First-principles data

| formula | symmetry | theory | result |
|---|---|---|---|
| Ga2SnS5 | Imm2 | r2SCAN+rVV10 | volume of the unit cell (Z = 2) 369.0 Å³ |
| CuNiHfO4 | P1 | r2SCAN+U | volume of the unit cell 231.2 Å³; number of atoms in the cell 21 |
| CaLu3 | P-6m2 | GGA-PBEsol | volume of the unit cell 119.4 Å³; number of formula units Z 1 |
| Cs2CaI4 | I4/mmm | r2SCAN+rVV10 | volume of the unit cell (Z = 2) 698.0 Å³; volume per atom 49.86 Å³ |
| ZrSnGeSiO8 | Imm2 | rigid-ion Morse (force field) | volume of the unit cell (Z = 2) 256.7 Å³ |
| RbGd3F10 | Fm-3m | PBE+U | volume of the unit cell 1702 Å³; number of formula units Z 8 |
| TaW3S3Se5 | P3m1 | r2SCAN+D3(BJ) | volume of the unit cell 238.6 Å³; number of formula units Z 1 |
| Hf2Fe12P7 | P-6 | r²SCAN | volume of the unit cell 243.6 Å³; number of formula units Z 1 |
| CaIF | P4/nmm | r²SCAN | volume of the unit cell 149.8 Å³; number of formula units Z 2; volume per atom 24.96 Å³ |
| Sc2InGaO6 | R3 | SevenNet-l3i5 (machine-learned potential) | volume of the unit cell (hexagonal axes) 352.9 Å³; number of formula units Z 3 |
| KAuSe | Cmcm | GGA-PBEsol | volume of the unit cell 351.1 Å³; number of formula units Z 4 |
| VRe | Imma | PET-OMat-S (machine-learned potential) | volume of the unit cell 112.7 Å³; number of formula units Z 4 |
| Sc6Ru5Ag | Immm | r²SCAN | volume of the unit cell 403.9 Å³; number of formula units Z 2; volume per atom 16.83 Å³ |
| ZrNb2MoS8 | Pmm2 | r2SCAN+D3(BJ) | volume of the unit cell (12 atoms) 238.6 Å³ |
| CdAuF5 | P-1 | GGA-PBEsol | volume of the unit cell (7 atoms) 115.8 Å³; volume per atom 16.55 Å³ |
| pyrostilpnite silver orthothioantimonite | - | r²SCAN | volume of the unit cell (28 atoms) 622.4 Å³ |